Calculated properties

compound	symmetry	method	result
PRbZn	P6_3/mmc, #194	r2SCAN+rVV10	conventional cell volume (6 atoms) 153.8 Å³
chalcopyrite copper gallium diselenide	-	PBEsol+D3	volume of the conventional unit cell (Z = 4) 341.2 Å³